First-principles data

WMo3S8 (space group P-6m2), +2.25% shear strain between [1-100] and [0001] by GFN1-xTB (tight binding) (remark: doubtful: it relaxed to a cell whose proportions differ from the given one's by over 8%) -> softest optical mode frequency at q = 0 (negative if unstable) 11.92 cm⁻¹
BaNb2O6 (barium niobium oxide) (space group Pbam, No. 55), Pm-on-Ba substitution (Pm_Ba) by r²SCAN with HSE06 band edges (remark: further charges may be stable) -> N_unpaired (excluding 4f, q = +1) 0.00, N_unpaired (excluding 4f, q = 0) 1
NaTlIn2Br4 (sodium thallium indium bromide) (space group P2/m, No. 10) by r²SCAN+rVV10 -> E_hull 67 meV per atom, cohesive energy 2.83 eV atom⁻¹, mass density 4.85 g cm⁻³, SOC-corrected formation energy -0.967 eV atom⁻¹
ilmenite-type TiZnO3 (space group R-3, No. 148), Zn-site vacancy (V_Zn) by HSE06 (remark: further charges may be stable) -> (2+/3+) defect level above the top of the valence band 1.07 eV, (2+/3+) defect level below the bottom of the conduction band 3.81 eV, (2−/2+) defect level above the top of the valence band 1.23 eV, (2−/2+) defect level below the bottom of the conduction band 3.65 eV
C2H8Li2N10O3 (space group P-1), electrons by HSE06 + SOC (remark: The electrons are so heavy that they may hop rather than move in bands, which the calculation assumes) -> maximum power factor divided by relaxation time at room temperature 4.9 ×10¹⁰ W/(m K² s), maximum power factor divided by relaxation time at 600 K 4.9 ×10¹⁰ W/(m K² s), maximum power factor divided by relaxation time at 900 K 4.2 ×10¹⁰ W/(m K² s)
Sn4BiSbTe2 (space group P2/m) by r²SCAN+rVV10 -> reflection dip wavelength λ_dip 660 nm, reflectance at the dip 73 %
Ca2Au5Si2 (space group P4/mmm) by r2SCAN -> volume-normalized absorption cross section of a small nanosphere in water (400–700 nm) 18 μm²/μm³, volume-normalized absorption cross section of a small nanosphere in water (700–1350 nm) 4.9 μm²/μm³
InSe3 (indium selenide) (space group P1, No. 1) by r²SCAN+rVV10 -> E_hull 118 meV per atom, cohesive energy 2.99 eV atom⁻¹, mass density 4.89 g cm⁻³
Zn2RuCl8 (zinc ruthenium chloride) (space group P-1, No. 2) by r²SCAN+rVV10 -> E_hull 23 meV per atom, cohesive energy 2.98 eV atom⁻¹, mass density 3.43 g cm⁻³
TlCdZnCl5 (thallium cadmium zinc chloride) (space group C2/c, No. 15) by r²SCAN+rVV10 -> unsigned quadrupole coupling constant (QCC) of Zn 4.07 MHz, frequency of the uppermost Zn NQR line 1.17 MHz
Ba2Rh3Ge (space group R-3m) by r2SCAN -> bulk resistivity times mean free path along the axis where the product is largest 19.2 ×10⁻¹⁶ Ω m²
glassy Al0.88Si0.12O0.624N0.624 by r²SCAN+rVV10 (remark: a learned potential made the glass) -> ⟨Z*⟩ of Al 2.69 e, ⟨Z*⟩ of N -2.34 e, ⟨Z*⟩ of O -2.03 e, ⟨Z*⟩ of Si 3.00 e
intermetallic Ir2PdAl3 (space group P4/mmm, No. 123) by r2SCAN -> cell volume per atom 13.7 Å³ per atom
intermetallic Ca2Al3 (space group Fdd2, No. 43) by r2SCAN -> D(E_F) 0.46 per eV per atom
Sc4AsS3(100) surface (space group I4/mmm, No. 139), top layer Sc4AsS3, then Sc4AsS3 by r2SCAN -> displacement of surface scandium atoms away from the middle of the slab -0.20 angstrom, displacement of surface arsenic atoms away from the middle of the slab 0.29 angstrom, displacement of surface sulfur atoms away from the middle of the slab 0.05 angstrom
Cu2BeSnS4 (space group I-4), temperature: 300 by r2SCAN -> r2SCAN-BTE phonon thermal conductivity at room temperature, maximised over all directions 6.97 W/(m K), isotopically pure average lattice thermal conductivity at room temperature (r2SCAN, BTE) 7.01 W/(m K), four-phonon contribution to the total scattering rate of heat-carrying phonons at room temperature (BTE, r2SCAN) 13.2 %, mean free path above which phonons carry half of the heat at room temperature (Boltzmann transport, r²SCAN) 134.5 nm, κ_L along a at room temperature (BTE, r2SCAN) 6.91 W/(m K), b-axis lattice thermal conductivity at room temperature from the Boltzmann transport equation with r2SCAN 6.91 W/(m K)